Calculations on ZnYPO (R$\bar{3}$m, No. 166) with DFT (r2SCAN) yield a volume per atom of 16.4 A^3/atom.
With r2SCAN+rVV10, we obtain for VAu$_2$Sb (P2$_1$/m, No. 11) a volume per atom of 18.9 A^3/atom.
With DFT (r2SCAN), we obtain for zinc silicon diarsenide (R3m, No. 160) a volume per atom of 21.8 A^3/atom.
With r2SCAN+D3(BJ), we obtain for V3Se4Te2 (P3m1) a volume per atom of 22.7 A^3/atom.
Calculations on Cs$_2$GeSiTe$_4$ (Fddd, No. 70) with r2SCAN+rVV10 yield a volume per atom of 41.5 A^3/atom.
With EAM (force field), we obtain for Al$_3$CuNi$_2$ (Cmmm, No. 65) a volume per atom of 13.5 A^3/atom.
Calculations on AlInCu$_2$Se$_2$S$_2$ (P1, No. 1) with DFT (r2SCAN) yield a volume per atom of 21.3 A^3/atom.
With DFT (r2SCAN), we obtain for Cd3ZnSTe3 (P3m1) a volume per atom of 31.0 A^3/atom.
With DFT (r2SCAN), we obtain for In$_4$Cu (I4/mmm, No. 139) a volume per atom of 23.8 A^3/atom.
With r2SCAN-L, we obtain for AuRh$_2$La$_2$ (P2/m, No. 10) a volume per atom of 23.5 A^3/atom.
Calculations on ZrRuRhSn (F-43m) with DFT (r2SCAN) yield a volume per atom of 16.9 A^3/atom.
Calculations on CuAuO2 (R-3m) with DFT (r2SCAN) yield a volume per atom of 14.2 A^3/atom.